## Nb-Pt compound Nb2Pt [C2/m, #12]
MACE-MPA-0 (machine-learned potential) results
unit cell volume: 102.9 Å³
number of formula units Z: 2
volume per atom: 17.16 Å³

## GeSi2Se6 [C2/c, #15]
DFT-r2SCAN results
unit cell volume (Z = 4): 969.8 Å³

## SrAgMnAs2 [I-4m2]
SevenNet-0 (machine-learned potential) results
unit cell volume (10 atoms): 228.2 Å³

## W4Ir5Zn [P4/mmm]
DFT-r2SCAN results
unit cell volume: 146.4 Å³
number of formula units Z: 1
volume per atom: 14.64 Å³

## rutile NbO2 [P42/mnm]
DFT-r2SCAN results
unit cell volume (6 atoms): 70.65 Å³
volume per atom: 11.77 Å³

## Ta2O5 [Pmmn]
MACE-MPA-0 (machine-learned potential) results
remark: doubtful
unit cell volume (Z = 2): 198.8 Å³

## ZrSi3O8 [R3m, #160]
DFT-PBEsol results
unit cell volume (hexagonal axes): 718.4 Å³
number of formula units Z: 3

## Hg2Zn3SeTe4 [Imm2, #44]
DFT (LDA) results
unit cell volume: 567.8 Å³
number of formula units Z: 2
volume per atom: 28.39 Å³